Calculated properties

Formula	Space group	Functional	Remark	Result	measured
CsTbBeSe3	Cmcm	r²SCAN+rVV10	4f levels left out	E_hull 22 meV atom⁻¹; crystal density 5.19 g cm⁻³	-
triclinic ZnFe2V3O11	P-1, no. 2	r²SCAN+U	-	E_hull 18 meV atom⁻¹; crystal density 4.03 g cm⁻³	-
tetragonal LaOBr	P4/nmm, no. 129	DFT-r2SCAN	-	E_hull 0.0 meV atom⁻¹; crystal binding energy relative to isolated atoms 6.00 eV/atom; crystal density 5.94 g cm⁻³	density 6.11 g/cm³ (PbFCl type, X-ray density from lattice constants, X-ray diffraction)
Ba3Bi2(PO4)4	C2/c	DFT-r2SCAN	-	E_hull 0.0 meV atom⁻¹; crystal binding energy relative to isolated atoms 5.44 eV/atom; crystal density 5.43 g cm⁻³; DFT+SOC formation energy -2.613 eV/atom	-
rhombohedral Li3SrMnN3	R-3, no. 148	DFT-r2SCAN	-	E_hull 0.0 meV atom⁻¹; crystal binding energy relative to isolated atoms 3.78 eV/atom; crystal density 3.67 g cm⁻³	-
triclinic CuZn2(AsO4)2	P-1, no. 2	DFT-r2SCAN	-	E_hull 0.0 meV atom⁻¹; crystal binding energy relative to isolated atoms 4.11 eV/atom; crystal density 5.03 g cm⁻³	density 5.23 g/cm³ (stranskiite, printed as specific gravity)
trigonal CsUVBr6	P312, no. 149	r²SCAN+U+rVV10	-	E_hull 88 meV atom⁻¹; crystal density 4.20 g cm⁻³; DFT+SOC formation energy -1.576 eV/atom	-
monoclinic CoZr2S4	Cm, no. 8	DFT-r2SCAN	-	E_hull 43 meV atom⁻¹; crystal binding energy relative to isolated atoms 5.48 eV/atom; crystal density 4.51 g cm⁻³	-
monoclinic Na2MnS3	C2/m, no. 12	DFT-r2SCAN	-	E_hull 12 meV atom⁻¹; crystal binding energy relative to isolated atoms 3.46 eV/atom; crystal density 2.90 g cm⁻³	-
tetragonal Ba2Sc2O5	P4/mmm, no. 123	DFT-r2SCAN	-	E_hull 48 meV atom⁻¹; crystal binding energy relative to isolated atoms 6.32 eV/atom; crystal density 5.23 g cm⁻³	-
Pb2Eu2O7	Fd-3m	DFT-r2SCAN	-	E_hull 0.0 meV atom⁻¹; crystal binding energy relative to isolated atoms 4.75 eV/atom; crystal density 8.80 g cm⁻³; DFT+SOC formation energy -2.005 eV/atom	-
rhombohedral SrGa2O(BO3)2	R32, no. 155	DFT-r2SCAN	-	E_hull 46 meV atom⁻¹; crystal binding energy relative to isolated atoms 5.84 eV/atom; crystal density 3.41 g cm⁻³	-
AgNi(CO3)2	C2/c	r²SCAN+U	-	E_hull 82 meV atom⁻¹; crystal density 4.53 g cm⁻³	-
trigonal NaCuCdF6	P-31c, no. 163	DFT-r2SCAN	-	E_hull 16 meV atom⁻¹; crystal binding energy relative to isolated atoms 3.51 eV/atom; crystal density 4.35 g cm⁻³	-
NaPu(SO4)2	I-4	DFT-r2SCAN	-	E_hull 0.0 meV atom⁻¹; crystal binding energy relative to isolated atoms 4.86 eV/atom; crystal density 5.44 g cm⁻³; DFT+SOC formation energy -2.100 eV/atom	-
rhombohedral Zn2Ti3O8	R-3m, no. 166	DFT-r2SCAN	-	E_hull 92 meV atom⁻¹; crystal binding energy relative to isolated atoms 5.79 eV/atom; crystal density 4.61 g cm⁻³	ZnTi1.5O4 (alloy, spinel, Fd-3m): density 4.52 g/cm³ (X-ray density)
monoclinic Rb2K3NaF6	C2/m, no. 12	DFT-r2SCAN	-	E_hull 39 meV atom⁻¹; crystal binding energy relative to isolated atoms 3.74 eV/atom; crystal density 3.11 g cm⁻³	-
CuV3(PO4)6	R3	DFT-r2SCAN	-	E_hull 41 meV atom⁻¹; crystal binding energy relative to isolated atoms 5.33 eV/atom; crystal density 3.10 g cm⁻³	-
rhombohedral Pu4ZrO10	R-3m, no. 166	r²SCAN+U	-	E_hull 29 meV atom⁻¹; crystal density 10.64 g cm⁻³	-
orthorhombic CuInHfSe2S	Cmcm, no. 63	DFT-r2SCAN	-	E_hull 71 meV atom⁻¹; crystal binding energy relative to isolated atoms 4.44 eV/atom; crystal density 6.79 g cm⁻³; DFT+SOC formation energy -0.991 eV/atom	-
Cs2AgBi	Cmcm	r²SCAN+rVV10	-	E_hull 0.0 meV atom⁻¹; crystal binding energy relative to isolated atoms 2.25 eV/atom; crystal density 5.69 g cm⁻³; DFT+SOC formation energy -0.417 eV/atom	-
FrTlF2	C2/m	DFT-r2SCAN	-	E_hull 10 meV atom⁻¹; crystal density 7.29 g cm⁻³; DFT+SOC formation energy -2.280 eV/atom	-
C16H12I2MnN8	C2/c	r²SCAN+rVV10	-	E_hull 232 meV atom⁻¹; crystal binding energy relative to isolated atoms 5.05 eV/atom; crystal density 2.17 g cm⁻³; DFT+SOC formation energy -0.020 eV/atom	-
orthorhombic CsScThSe5	Cmcm, no. 63	r²SCAN+rVV10	-	E_hull 0.0 meV atom⁻¹; crystal binding energy relative to isolated atoms 4.87 eV/atom; crystal density 5.66 g cm⁻³; DFT+SOC formation energy -1.760 eV/atom	-